Simulation summary

crystal	space group	case	method	result
orthorhombic Sc₂RhIrIn₄	Amm2, No. 38	-	r²SCAN	DOS at E_F with SOC 0.46 per eV per atom
NiAlSc (76.7% Sc)	Pm3̄m, No. 221	randomly mixed alloy	r²SCAN	average nickel–aluminum nearest-neighbour (NN) separation 2.59 Å; average nickel–scandium nearest-neighbour (NN) separation 2.70 Å